DFT results

| Formula | Symmetry | System | Method | Remark | Result |
|---|---|---|---|---|---|
| melt-quenched amorphous Ge0.12As0.22Te0.66 | - | - | r2SCAN with HSE06's shift | a learned potential made the glass; this method failed a lab check: Tauc gap, between like materials | calculated Tauc band gap 0.636 eV |
| KPt2Te3 | R-3m | - | r2SCAN+rVV10 | - | principal EFG component V_zz at the K site -1.17 ×10²¹ V/m²; η_Q(K) 0.00; K NQCC (absolute value) 1.71 MHz; highest K NQR frequency 0.856 MHz; principal EFG component V_zz at the Te site -15.4 ×10²¹ V/m²; η_Q(Te) 0.17 |
| CsUO2(SeO3)Cl | P21/c | (011) slab, Cl-terminated, with O beneath | r2SCAN | - | energy of filled surface states above the top of the valence band 0.24 eV; half the trace of the surface stress tensor (tensile positive) 0.0 N/m |
| YbMnO4 | I41/amd | - | r2SCAN+U | - | DOS at the Fermi level (SOC included) 1.51 per eV per atom |
| Li4FePdO6 | C2 | - | r2SCAN+U | - | convex hull distance ΔE_hull 15 meV atom⁻¹; theoretical density 4.51 g/cm3 |
| Sr2AgSn3 | Cm | 119Sn Mössbauer spectrum | r2SCAN | - | average isomer shift relative to CaSnO3 or SnO2 2.16 mm/s |
| NaS2 | I-42d | F_{S}, site multiplicity 16, Wyckoff letter e, coordinates 0.03 0.25 0.3 | HSE06 | further charges may be stable | ε(+/0) − E_v 0.02 eV; E_c − ε(+/0) 3.07 eV; ε(0/-) − E_v 1.31 eV; E_c − ε(0/-) 1.78 eV |
| CaFe2O4-type BaHo2O4 | - | at T = 300 K | r2SCAN | - | κ_lat (a axis) 4.7 W/mK; lattice thermal conductivity along the b axis 9.9 W/mK; lattice part of the thermal conductivity along c 4.2 W/mK |